SevenNet-0 (machine-learned potential) predicts that anti-Ruddlesden-Popper Sr4P2O in I4/mmm, tetragonal has a cell volume V of 374.6 Å³, a number of formula units Z of 2 and a volume per atom of 26.76 Å³.

SevenNet-0 (machine-learned potential) gives magnesium metasilicate post-perovskite a unit-cell volume of 167.5 Å³ and a number of atoms in the cell of 20.

r²SCAN predicts that Gd24Ga7BO48 in Cm has a volume of the conventional unit cell of 2197 Å³ and a number of atoms in the cell of 160.

HSE predicts that tetragonal SnAg2Ca in P4/mmm, tetragonal has a unit cell volume (4 atoms) of 91.03 Å³ and a volume per atom of 22.76 Å³.

EAM (force field) gives monoclinic Pd5Co5Fe2 in C2/m, monoclinic a volume of the unit cell of 310.2 Å³ and a number of formula units Z of 2.

rev-vdW-DF2 gives orthorhombic lanthanum ferrite a unit cell volume (20 atoms) of 228.8 Å³ and a volume per atom of 11.44 Å³.

r²SCAN gives cubic BiU3N in Pm-3m, cubic a unit-cell volume of 114.7 Å³ and a number of atoms in the cell of 5.

MACE-MPA-0 (machine-learned potential) gives orthorhombic PdSrS2O in Cmcm, orthorhombic a unit cell volume of 391.6 Å³ and a number of atoms in the cell of 20.

r²SCAN gives tetragonal Al4ZnCoZr in P4/mmm, tetragonal a conventional cell volume (7 atoms) of 110.2 Å³ and a volume per atom of 15.74 Å³.

r²SCAN gives rhombohedral Gd3CNH2 in R3m, rhombohedral a volume of the unit cell (hexagonal axes) of 310.2 Å³ and a number of atoms in the cell of 21.

r²SCAN predicts that Li2Cd2Zn in R-3m has a unit cell volume (hexagonal axes) of 256.9 Å³ and a number of formula units Z of 3.

r²SCAN gives monoclinic tricalcium phosphate in P21/c, monoclinic a unit cell volume (Z = 2) of 406.9 Å³ and a volume per atom of 15.65 Å³.

r²SCAN predicts that tetragonal Zr2TiSi2 in P4/mbm, tetragonal has a unit cell volume of 176.8 Å³ and a number of formula units Z of 2.

HSE gives tetragonal AlRhNi2 in P4/mmm, tetragonal (remark: doubtful: it relaxed to a cell whose proportions differ from the given one's by over 8%) a volume of the conventional unit cell of 49.38 Å³ and a number of atoms in the cell of 4.

GGA-PBE gives orthorhombic Zn2AuPt in Cmmm, orthorhombic a unit cell volume of 122.6 Å³ and a number of formula units Z of 2.

r²SCAN predicts that tetragonal Al2Zn2Ba in I4/mmm, tetragonal has a cell volume V (10 atoms) of 221.9 Å³ and a volume per atom of 22.19 Å³.

rigid-ion Morse (force field) gives tetragonal titanium orthosilicate in I-4m2, tetragonal a unit cell volume (12 atoms) of 240.3 Å³.

r²SCAN gives tetragonal AgRhSc2 in P4/mmm, tetragonal a conventional cell volume of 72.96 Å³, a number of atoms in the cell of 4 and a volume per atom of 18.24 Å³.

GGA-PBEsol gives orthorhombic NbNCl in Pmn21, orthorhombic a cell volume V of 122.9 Å³, a number of atoms in the cell of 6 and a volume per atom of 20.49 Å³.

LDA predicts that orthorhombic AlGa2InSb4 in Fmm2, orthorhombic has a unit cell volume of 932.4 Å³ and a number of atoms in the cell of 32.

optB86b-vdW predicts that monoclinic BiLu4O4I in P2/m, monoclinic has a unit cell volume of 183.0 Å³ and a number of formula units Z of 1.

GGA-PBEsol predicts that Zr2HgAl in Amm2 has a unit cell volume of 162.2 Å³ and a number of formula units Z of 2.

GGA-PBEsol gives cubic potassium thioantimonate in I-43m, cubic a unit cell volume of 445.6 Å³ and a number of formula units Z of 2.

PET-MAD-S 1.6 (machine-learned potential) predicts that tetragonal lithium aluminum telluride in I-42d, tetragonal has a conventional cell volume of 480.7 Å³, a number of atoms in the cell of 16 and a volume per atom of 30.04 Å³.